r2SCAN predicts that CaY5Se6 in C2/m, #12 has a real relative permittivity (n² − k²) at 633 nm of -3.9 and an imaginary part of the dielectric function at 633 nm of 1.6.

r2SCAN+rVV10 gives Ac2Ni2Br in R-3m, #166 a real relative permittivity (n² − k²) at 633 nm of -0.14 and an imaginary part of the dielectric function at 633 nm of 12.

r2SCAN gives ordered Hf0.5Zr0.5Zn in P4/mmm, #123 a real relative permittivity (n² − k²) at 633 nm of 8.2 and an imaginary part of the dielectric function at 633 nm of 27.

r2SCAN predicts that Ca2MgNi4Sb3 in P-4m2, #115 has a real relative permittivity (n² − k²) at 633 nm of -3.6 and an imaginary part of the dielectric function at 633 nm of 10.

r2SCAN gives ScCoIn in Cmcm, #63 a real relative permittivity (n² − k²) at 633 nm of 5.7 and an imaginary part of the dielectric function at 633 nm of 15.

r2SCAN predicts that Sc6O5N in C2/m, #12 has a real relative permittivity (n² − k²) at 633 nm of -11 and an imaginary part of the dielectric function at 633 nm of 2.4.

r2SCAN predicts that Nb2Co2Ir in P4/mbm, #127 has a real relative permittivity (n² − k²) at 633 nm of 9.2 and an imaginary part of the dielectric function at 633 nm of 28.

r2SCAN predicts that Mg5Ni6Si in Immm, #71 has a real relative permittivity (n² − k²) at 633 nm of -4.7 and an imaginary part of the dielectric function at 633 nm of 12.

r2SCAN gives Ta3NbGa2C2 in P3m1, #156 a real relative permittivity (n² − k²) at 633 nm of 6.2 and an imaginary part of the dielectric function at 633 nm of 16.

r2SCAN+rVV10 predicts that Y6SnTe5 in C2/m, #12 has a real relative permittivity (n² − k²) at 633 nm of 5.0 and an imaginary part of the dielectric function at 633 nm of 5.0.

r2SCAN predicts that LaRh2B2 in Fddd has a real relative permittivity (n² − k²) at 633 nm of 9.5 and an imaginary part of the dielectric function at 633 nm of 13.

r2SCAN predicts that CaCo3Si2 in P6/mmm, #191 has a real relative permittivity (n² − k²) at 633 nm of -5.2 and an imaginary part of the dielectric function at 633 nm of 13.

r2SCAN predicts that TiPt2Cu2 in C2/m, #12 has a real relative permittivity (n² − k²) at 633 nm of 4.9 and an imaginary part of the dielectric function at 633 nm of 29.

r2SCAN+rVV10 predicts that W3MoTe2Se2S4 in P3m1 has a real relative permittivity (n² − k²) at 633 nm of 17 and an imaginary part of the dielectric function at 633 nm of 7.8.

r2SCAN predicts that Au8In3Ge2 in C2/m has a real relative permittivity (n² − k²) at 633 nm of -19 and an imaginary part of the dielectric function at 633 nm of 22.

r2SCAN predicts that Mg2AgIn2 in Amm2, #38 has a real relative permittivity (n² − k²) at 633 nm of -27 and an imaginary part of the dielectric function at 633 nm of 26.

r2SCAN predicts that LaMg2InSn in I4mm, #107 has a real relative permittivity (n² − k²) at 633 nm of 0.27 and an imaginary part of the dielectric function at 633 nm of 20.

r2SCAN gives CaYPdGa in F-43m a real relative permittivity (n² − k²) at 633 nm of 1.1 and an imaginary part of the dielectric function at 633 nm of 5.0.

r2SCAN gives UAuSi in P-6m2, #187 an imaginary part of the dielectric function at 633 nm of 20.

r2SCAN predicts that Ti2Rh2In in P4/mbm, #127 has a real relative permittivity (n² − k²) at 633 nm of 3.8 and an imaginary part of the dielectric function at 633 nm of 30.

r2SCAN gives La2IrSn4 in Amm2, #38 a real relative permittivity (n² − k²) at 633 nm of 4.2 and an imaginary part of the dielectric function at 633 nm of 18.

r2SCAN gives YCo3Si2 in Imma a real relative permittivity (n² − k²) at 633 nm of -0.93 and an imaginary part of the dielectric function at 633 nm of 18.

r2SCAN gives Pt2AuIn2 in Immm, #71 a real relative permittivity (n² − k²) at 633 nm of -1.4 and an imaginary part of the dielectric function at 633 nm of 10.

r2SCAN predicts that CaPdAl3 in Pnma, #62 has a real relative permittivity (n² − k²) at 633 nm of -3.7 and an imaginary part of the dielectric function at 633 nm of 21.

r2SCAN predicts that TiVW2 in F-43m, #216 has a real relative permittivity (n² − k²) at 633 nm of 2.7 and an imaginary part of the dielectric function at 633 nm of 22.

r2SCAN predicts that Sr2Pt4AgIn3 in P-4m2, #115 has a real relative permittivity (n² − k²) at 633 nm of -5.9 and an imaginary part of the dielectric function at 633 nm of 13.

r2SCAN gives La2CdIn5 in I4/mmm a real relative permittivity (n² − k²) at 633 nm of -20 and an imaginary part of the dielectric function at 633 nm of 21.

r2SCAN gives Sc3Ir4Zn in P4/mmm, #123 a real relative permittivity (n² − k²) at 633 nm of -6.1 and an imaginary part of the dielectric function at 633 nm of 15.

r2SCAN gives LaAg3In2 in C2/m, #12 a real relative permittivity (n² − k²) at 633 nm of -9.1 and an imaginary part of the dielectric function at 633 nm of 22.

r2SCAN gives Cu3Zn2Ga in Cmmm, #65 a real relative permittivity (n² − k²) at 633 nm of -7.2 and an imaginary part of the dielectric function at 633 nm of 13.

r2SCAN predicts that BaAg2Zn3 in C2/m, #12 has a real relative permittivity (n² − k²) at 633 nm of -12 and an imaginary part of the dielectric function at 633 nm of 13.

r2SCAN predicts that Hf4RhIr3 in I4/mmm has a real relative permittivity (n² − k²) at 633 nm of -3.2 and an imaginary part of the dielectric function at 633 nm of 12.